First-principles data

Calculations on Sr2PtCu [No. 11] with r²SCAN yield a unit-cell volume of 216.7 Å³ and a number of formula units Z of 2.

Calculations on Sb2AlP3 [P-6m2] with PBE yield a cell volume of 152.7 Å³, a number of formula units Z of 1 and a volume per atom of 25.45 Å³.

Calculations on CdZnO2 [No. 123] with PBE yield a unit-cell volume of 48.60 Å³ and a number of atoms in the cell of 4.

With rev-vdW-DF2, we obtain for Zn3P2S8 [P-4n2] a unit-cell volume (Z = 2) of 550.9 Å³.